Computed values

triclinic Au3Ge2Sb2 (#2) was studied in r²SCAN, where its mean net atomic charge of Au from Bader analysis equals -0.53 e, its mean net atomic charge of Ge from Bader analysis equals 0.47 e and its mean net atomic charge of Sb from Bader analysis equals 0.32 e.
Within r²SCAN, tetragonal Rh5Mn3B2 (#127) is found to have a mean net atomic charge of Mn from Bader analysis of 0.89 e, a mean net atomic charge of Rh from Bader analysis of -0.56 e and a mean net atomic charge of B from Bader analysis of 0.07 e.
monoclinic Al3Cr2Sc4C3 (#15) was studied in r²SCAN, where its mean net atomic charge of Sc from Bader analysis equals 1.55 e, its mean net atomic charge of Cr from Bader analysis equals 0.81 e, its mean net atomic charge of Al from Bader analysis equals -0.75 e and its mean net atomic charge of C from Bader analysis equals -1.86 e.
monoclinic Fe3Mn4Sc2C3 (#15) was studied in r²SCAN, where its mean net atomic charge of Sc from Bader analysis equals 1.62 e, its mean net atomic charge of Mn from Bader analysis equals 0.60 e, its mean net atomic charge of Fe from Bader analysis equals -0.42 e and its mean net atomic charge of C from Bader analysis equals -1.46 e.
Within r²SCAN+U, CeOF (P4/nmm) is found to have a mean net atomic charge of Ce from Bader analysis of 2.19 e, a mean net atomic charge of O from Bader analysis of -1.35 e and a mean net atomic charge of F from Bader analysis of -0.84 e.
Within r²SCAN+rVV10, Ba2Ag3BiSb4 (P-4m2) is found to have a mean net atomic charge of Ba from Bader analysis of 1.34 e, a mean net atomic charge of Ag from Bader analysis of -0.21 e, a mean net atomic charge of Bi from Bader analysis of 0.08 e and a mean net atomic charge of Sb from Bader analysis of -0.53 e.
rhombohedral In2Hf5C3 (#166) was studied in r²SCAN, where its mean net atomic charge of Hf from Bader analysis equals 1.72 e, its mean net atomic charge of In from Bader analysis equals -0.94 e and its mean net atomic charge of C from Bader analysis equals -2.24 e.
Within r²SCAN, orthorhombic Ga2Ir3B (#25) is found to have a mean net atomic charge of Ir from Bader analysis of -0.63 e, a mean net atomic charge of Ga from Bader analysis of 0.81 e and a mean net atomic charge of B from Bader analysis of 0.26 e.
Within r²SCAN+rVV10, triclinic C14H28Al4B2Br14N4 (#2) is found to have a mean net atomic charge of N from Bader analysis of -1.32 e, a mean net atomic charge of H from Bader analysis of -0.03 e, a mean net atomic charge of Al from Bader analysis of 2.36 e, a mean net atomic charge of B from Bader analysis of 1.94 e, a mean net atomic charge of C from Bader analysis of 0.28 e and a mean net atomic charge of Br from Bader analysis of -0.79 e.
Within r²SCAN, tetragonal Rh4Fe3Mn (#123) is found to have a mean net atomic charge of Mn from Bader analysis of 0.80 e, a mean net atomic charge of Fe from Bader analysis of 0.69 e and a mean net atomic charge of Rh from Bader analysis of -0.72 e.
orthorhombic AlLi3As2 (#72) was studied in r²SCAN, where its mean net atomic charge of Li from Bader analysis equals 0.88 e, its mean net atomic charge of Al from Bader analysis equals 1.99 e and its mean net atomic charge of As from Bader analysis equals -2.31 e.
Within r²SCAN, Sc4CoPt3 (Pmmm) is found to have a mean net atomic charge of Sc from Bader analysis of 1.62 e, a mean net atomic charge of Co from Bader analysis of -1.09 e and a mean net atomic charge of Pt from Bader analysis of -1.80 e.
Within r²SCAN, monoclinic In3Nb2Hf4C3 (#15) is found to have a mean net atomic charge of Hf from Bader analysis of 1.62 e, a mean net atomic charge of Nb from Bader analysis of 1.20 e, a mean net atomic charge of In from Bader analysis of -0.81 e and a mean net atomic charge of C from Bader analysis of -2.15 e.
orthorhombic Fe6BC (#26) was studied in r²SCAN, where its mean net atomic charge of Fe from Bader analysis equals 0.36 e, its mean net atomic charge of B from Bader analysis equals -0.83 e and its mean net atomic charge of C from Bader analysis equals -1.35 e.
cubic TiPdSr2O6 (#225) was studied in r²SCAN, where its mean net atomic charge of Sr from Bader analysis equals 1.64 e, its mean net atomic charge of Pd from Bader analysis equals 1.57 e, its mean net atomic charge of Ti from Bader analysis equals 2.31 e and its mean net atomic charge of O from Bader analysis equals -1.19 e.
hexagonal MnHf6Ge2 (#189) was studied in r²SCAN, where its mean net atomic charge of Hf from Bader analysis equals 0.99 e, its mean net atomic charge of Mn from Bader analysis equals -2.02 e and its mean net atomic charge of Ge from Bader analysis equals -1.95 e.
rhombohedral Pu3PaNa3Se8 (#166) was studied in r²SCAN+rVV10, where its mean net atomic charge of Na from Bader analysis equals 0.86 e, its mean net atomic charge of Pa from Bader analysis equals 2.10 e, its mean net atomic charge of Pu from Bader analysis equals 1.73 e and its mean net atomic charge of Se from Bader analysis equals -1.23 e.
Within r²SCAN, tetragonal RhNiHf4 (#97) is found to have a mean net atomic charge of Hf from Bader analysis of 0.89 e, a mean net atomic charge of Ni from Bader analysis of -1.53 e and a mean net atomic charge of Rh from Bader analysis of -2.04 e.
orthorhombic PuCuTlS3 (#63) was studied in r²SCAN, where its mean net atomic charge of Tl from Bader analysis equals 0.68 e, its mean net atomic charge of Cu from Bader analysis equals 0.48 e, its mean net atomic charge of Pu from Bader analysis equals 1.90 e and its mean net atomic charge of S from Bader analysis equals -1.02 e.
Within r²SCAN+U+rVV10, tetragonal Mn2Rb3Br2Cl5 (#139) is found to have a mean net atomic charge of Rb from Bader analysis of 0.87 e, a mean net atomic charge of Mn from Bader analysis of 1.44 e, a mean net atomic charge of Br from Bader analysis of -0.78 e and a mean net atomic charge of Cl from Bader analysis of -0.79 e.
LiScAgIn (F-43m) was studied in r²SCAN, where its mean net atomic charge of Li from Bader analysis equals 0.84 e, its mean net atomic charge of Sc from Bader analysis equals 1.44 e, its mean net atomic charge of Ag from Bader analysis equals -1.43 e and its mean net atomic charge of In from Bader analysis equals -0.85 e.
Within r²SCAN, orthorhombic PdTiP (#62) is found to have a mean net atomic charge of Ti from Bader analysis of 1.45 e, a mean net atomic charge of Pd from Bader analysis of -0.44 e and a mean net atomic charge of P from Bader analysis of -1.01 e.
Within r²SCAN, tetragonal Mg2B24C (#118) is found to have a mean net atomic charge of Mg from Bader analysis of 1.68 e, a mean net atomic charge of B from Bader analysis of -0.04 e and a mean net atomic charge of C from Bader analysis of -2.37 e.
Ra2CdB6O12 (R-3) was studied in r²SCAN, where its mean net atomic charge of Ra from Bader analysis equals 1.72 e, its mean net atomic charge of Cd from Bader analysis equals 1.41 e, its mean net atomic charge of B from Bader analysis equals 2.41 e and its mean net atomic charge of O from Bader analysis equals -1.61 e.
orthorhombic AlMg2Ca8 (#44) was studied in r²SCAN, where its mean net atomic charge of Ca from Bader analysis equals 1.12 e, its mean net atomic charge of Mg from Bader analysis equals -2.93 e and its mean net atomic charge of Al from Bader analysis equals -3.13 e.
Within r²SCAN, eta-Ni2Mo4C is found to have a mean net atomic charge of Mo from Bader analysis of 0.67 e, a mean net atomic charge of Ni from Bader analysis of -0.54 e and a mean net atomic charge of C from Bader analysis of -1.62 e.
orthorhombic Al6Ag6Y (#71) was studied in r²SCAN, where its mean net atomic charge of Y from Bader analysis equals 1.68 e, its mean net atomic charge of Ag from Bader analysis equals -0.96 e and its mean net atomic charge of Al from Bader analysis equals 0.68 e.
FrNbS4 (C2/c) was studied in r²SCAN+rVV10, where its mean net atomic charge of Fr from Bader analysis equals 0.86 e, its mean net atomic charge of Nb from Bader analysis equals 1.99 e and its mean net atomic charge of S from Bader analysis equals -0.71 e.
Within r²SCAN, gamma-ZrNa2F6 is found to have a mean net atomic charge of Na from Bader analysis of 0.91 e, a mean net atomic charge of Zr from Bader analysis of 2.87 e and a mean net atomic charge of F from Bader analysis of -0.78 e.
rhombohedral AlZn8Ca3 (#160) was studied in r²SCAN, where its mean net atomic charge of Ca from Bader analysis equals 1.29 e, its mean net atomic charge of Zn from Bader analysis equals -0.49 e and its mean net atomic charge of Al from Bader analysis equals 0.04 e.
Within r²SCAN+U, Ra3MnO5 (I4/mcm) is found to have a mean net atomic charge of Ra from Bader analysis of 1.59 e, a mean net atomic charge of Mn from Bader analysis of 1.79 e and a mean net atomic charge of O from Bader analysis of -1.31 e.
Within r²SCAN, C15 Laves phase Rh2Ba is found to have a mean net atomic charge of Ba from Bader analysis of 1.11 e and a mean net atomic charge of Rh from Bader analysis of -0.55 e.